Computed values

* Mg13Al14 in Im-3m: r2SCAN density of states at the Fermi energy 0.35 per eV per atom